Crystal	Symmetry	Method	Result
Mo2N	P63/mmc	PBEsol+DMFT	electronic heat capacity coefficient 7.050 mJ/(mol K²)
Bi6TeO12	R-3	r2SCAN+rVV10	Cv (T = 50 K) 104 J/(mol K); Cv (T = 100 K) 211 J/(mol K); Cv (T = 200 K) 336 J/(mol K); Cv (T = 298 K) 395 J/(mol K); Cv (T = 600 K) 450 J/(mol K); Cv (T = 1000 K) 466 J/(mol K)
TiMnPt2	Pmmm	DFT (r2SCAN)	ΔE_hull 14 meV atom⁻¹; cohesive energy (E_coh) 5.69 eV atom⁻¹; D(E_F) 0.65 per eV per atom; γ_band 6.08 mJ/(mol K²); mass density 13.69 g/cm3; heat of formation with spin-orbit effects included -0.854 eV atom⁻¹
LaPtGaSi	Cmcm	DFT (r2SCAN)	ΔE_hull 0.0 meV atom⁻¹; cohesive energy (E_coh) 5.35 eV atom⁻¹; D(E_F) 0.41 per eV per atom; γ_band 3.88 mJ/(mol K²); mass density 8.73 g/cm3; heat of formation with spin-orbit effects included -1.068 eV atom⁻¹